Computed values

Calculations on anti-Ruddlesden–Popper Ca₄Bi₂O with r2SCAN+rVV10 yield a number of electrons in occupied 6s states per Bi atom of 1.8, a DOS-weighted average of E − E_VBM over occupied Bi 6s states of -10.14 eV, a number of electrons in occupied 6p states per Bi atom of 5.0, a DOS-weighted average of E − E_VBM over occupied Bi 6p states of -1.56 eV, a number of electrons in occupied 2p states per O atom of 5.4 and a DOS-weighted average of E − E_VBM over occupied O 2p states of -3.99 eV.

Calculations on Ti₄CoGa (P4/mcc, No. 124) with DFT (r2SCAN) yield a number of electrons in occupied 3d states per Ti atom of 2.9, a centroid of the occupied Ti 3d PDOS (E_F = 0) of -1.28 eV, a number of electrons in occupied 3d states per Co atom of 7.9, a centroid of the occupied Co 3d PDOS (E_F = 0) of -2.32 eV, a number of electrons in occupied 4s states per Ga atom of 1.1 and a centroid of the occupied Ga 4s PDOS (E_F = 0) of -6.67 eV.

With DFT (r2SCAN), we obtain for Tb8Rh5C12 (C2/m) a number of electrons in occupied 5d states per Tb atom of 1.9, a centroid of the occupied Tb 5d PDOS (E_F = 0) of -3.50 eV, a number of electrons in occupied 4d states per Rh atom of 8.2, a centroid of the occupied Rh 4d PDOS (E_F = 0) of -2.65 eV, a number of electrons in occupied 2p states per C atom of 3.1 and a centroid of the occupied C 2p PDOS (E_F = 0) of -5.19 eV.

With DFT (r2SCAN), we obtain for Sc₂PtZn₁₆ (R3m, No. 160) a number of electrons in occupied 3d states per Sc atom of 2.3, a centroid of the occupied Sc 3d PDOS (E_F = 0) of -1.58 eV, a number of electrons in occupied 5d states per Pt atom of 9.3, a centroid of the occupied Pt 5d PDOS (E_F = 0) of -3.43 eV, a number of electrons in occupied 3d states per Zn atom of 10 and a centroid of the occupied Zn 3d PDOS (E_F = 0) of -7.78 eV.

With r2SCAN+rVV10, we obtain for Ba₂Ni₂Ir (R3̄m, No. 166) a number of electrons in occupied 5p states per Ba atom of 6.0, a centroid of the occupied Ba 5p PDOS (E_F = 0) of -14.10 eV, a number of electrons in occupied 3d states per Ni atom of 8.9, a centroid of the occupied Ni 3d PDOS (E_F = 0) of -1.86 eV, a number of electrons in occupied 5d states per Ir atom of 8.3 and a centroid of the occupied Ir 5d PDOS (E_F = 0) of -2.73 eV.

Calculations on La₂NiGaSi₂ (Imm2, No. 44) with DFT (r2SCAN) yield a number of electrons in occupied 5d states per La atom of 2.2, a centroid of the occupied La 5d PDOS (E_F = 0) of -2.26 eV, a number of electrons in occupied 4f states per La atom of 0.2, a centroid of the occupied La 4f PDOS (E_F = 0) of -1.51 eV, a number of electrons in occupied 3d states per Ni atom of 8.9 and a centroid of the occupied Ni 3d PDOS (E_F = 0) of -1.77 eV.

Calculations on ScRuRhIn (F4̄3m, No. 216) with DFT (r2SCAN) yield a number of electrons in occupied 3d states per Sc atom of 1.7, a centroid of the occupied Sc 3d PDOS (E_F = 0) of -2.06 eV, a number of electrons in occupied 4d states per Ru atom of 7.6, a centroid of the occupied Ru 4d PDOS (E_F = 0) of -1.45 eV, a number of electrons in occupied 4d states per Rh atom of 8.4 and a centroid of the occupied Rh 4d PDOS (E_F = 0) of -2.15 eV.

Calculations on Hf₁₀AuSn₇ (P3̄1m, No. 162) with DFT (r2SCAN) yield a number of electrons in occupied 5p states per Sn atom of 3.0 and a centroid of the occupied Sn 5p PDOS (E_F = 0) of -2.98 eV.

With r2SCAN+rVV10, we obtain for KCr₅Te₈ (C2/m, No. 12) a number of electrons in occupied 5p states per Te atom of 4.5 and a centroid of the occupied Te 5p PDOS (E_F = 0) of -2.98 eV.

Calculations on MnCo4Sn6 (Cm) with DFT (r2SCAN) yield a number of electrons in occupied 5p states per Sn atom of 2.7 and a centroid of the occupied Sn 5p PDOS (E_F = 0) of -3.89 eV.

Calculations on NbFeRhZn (F4̄3m, No. 216) with DFT (r2SCAN) yield a number of electrons in occupied 3d states per Zn atom of 9.9 and a centroid of the occupied Zn 3d PDOS (E_F = 0) of -7.12 eV.

Calculations on ordered Hg₀.₇₅Cd₀.₂₅H (Immm, No. 71) with r2SCAN+rVV10 yield a number of electrons in occupied 5d states per Hg atom of 10, a centroid of the occupied Hg 5d PDOS (E_F = 0) of -7.16 eV, a number of electrons in occupied 4d states per Cd atom of 10, a centroid of the occupied Cd 4d PDOS (E_F = 0) of -9.50 eV, a number of electrons in occupied 1s states per H atom of 1.0 and a centroid of the occupied H 1s PDOS (E_F = 0) of -7.36 eV.

With DFT (r2SCAN), we obtain for CaMgAg (Pnma, No. 62) a number of electrons in occupied 4d states per Ag atom of 9.9 and a centroid of the occupied Ag 4d PDOS (E_F = 0) of -5.21 eV.

With DFT (r2SCAN), we obtain for GaP3O9 (Cc) a number of electrons in occupied 2p states per O atom of 5.0 and a DOS-weighted average of E − E_VBM over occupied O 2p states of -2.90 eV.

Calculations on Pt₇InP₂ (I4/mmm, No. 139) with DFT (r2SCAN) yield a number of electrons in occupied 3p states per P atom of 3.5 and a centroid of the occupied P 3p PDOS (E_F = 0) of -6.68 eV.

Calculations on K₄Np₃PuSe₈ (R3̄m, No. 166) with r2SCAN+rVV10 yield a number of electrons in occupied 5f states per Pu atom of 5.3, a DOS-weighted average of E − E_VBM over occupied Pu 5f states of -1.04 eV, a number of electrons in occupied 4p states per Se atom of 4.7 and a DOS-weighted average of E − E_VBM over occupied Se 4p states of -2.90 eV.

Calculations on RbNdSnBr₆ (P312, No. 149) with r2SCAN+rVV10 yield a number of electrons in occupied 4p states per Rb atom of 6.0, a DOS-weighted average of E − E_VBM over occupied Rb 4p states of -9.86 eV, a number of electrons in occupied 5d states per Nd atom of 1.7, a number of electrons in occupied 5s states per Sn atom of 2.0, a DOS-weighted average of E − E_VBM over occupied Sn 5s states of -4.65 eV and a number of electrons in occupied 5p states per Sn atom of 1.4.

With DFT (r2SCAN), we obtain for Sr₂Au₃In₄Bi (P4̄m2, No. 115) a number of electrons in occupied 5d states per Au atom of 9.7, a centroid of the occupied Au 5d PDOS (E_F = 0) of -4.76 eV, a number of electrons in occupied 5s states per In atom of 1.4, a centroid of the occupied In 5s PDOS (E_F = 0) of -5.52 eV, a number of electrons in occupied 5p states per In atom of 2.4 and a centroid of the occupied In 5p PDOS (E_F = 0) of -2.82 eV.

With DFT (r2SCAN), we obtain for Sr₈Ga₇ (P2₁3, No. 198) a number of electrons in occupied 4s states per Ga atom of 1.4, a centroid of the occupied Ga 4s PDOS (E_F = 0) of -5.69 eV, a number of electrons in occupied 4p states per Ga atom of 2.9 and a centroid of the occupied Ga 4p PDOS (E_F = 0) of -1.70 eV.

Calculations on Mg₈RhIn₂ (Immm, No. 71) with DFT (r2SCAN) yield a number of electrons in occupied 4d states per Rh atom of 9.0, a centroid of the occupied Rh 4d PDOS (E_F = 0) of -2.15 eV, a number of electrons in occupied 5s states per In atom of 1.7, a centroid of the occupied In 5s PDOS (E_F = 0) of -5.79 eV, a number of electrons in occupied 5p states per In atom of 3.8 and a centroid of the occupied In 5p PDOS (E_F = 0) of -2.39 eV.

Calculations on TiRhIrCu (F-43m) with DFT (r2SCAN) yield a number of electrons in occupied 3d states per Cu atom of 9.7 and a centroid of the occupied Cu 3d PDOS (E_F = 0) of -2.29 eV.

Calculations on Zr5NbMn6 (Immm) with DFT (r2SCAN) yield a number of electrons in occupied 4d states per Zr atom of 3.2, a centroid of the occupied Zr 4d PDOS (E_F = 0) of -1.82 eV, a number of electrons in occupied 4d states per Nb atom of 4.6, a centroid of the occupied Nb 4d PDOS (E_F = 0) of -2.17 eV, a number of electrons in occupied 3d states per Mn atom of 5.6 and a centroid of the occupied Mn 3d PDOS (E_F = 0) of -2.77 eV.

With r2SCAN+rVV10, we obtain for Ba2AgAu3Sb4 (P-4m2) a number of electrons in occupied 5s states per Sb atom of 1.8, a centroid of the occupied Sb 5s PDOS (E_F = 0) of -9.48 eV, a number of electrons in occupied 5p states per Sb atom of 4.0 and a centroid of the occupied Sb 5p PDOS (E_F = 0) of -3.15 eV.

With DFT (r2SCAN), we obtain for InGa₂Sn₃ (Pn3̄m, No. 224) a number of electrons in occupied 4p states per Ga atom of 2.1, a centroid of the occupied Ga 4p PDOS (E_F = 0) of -4.21 eV, a number of electrons in occupied 5s states per Sn atom of 1.5, a centroid of the occupied Sn 5s PDOS (E_F = 0) of -6.64 eV, a number of electrons in occupied 5p states per Sn atom of 2.2 and a centroid of the occupied Sn 5p PDOS (E_F = 0) of -3.29 eV.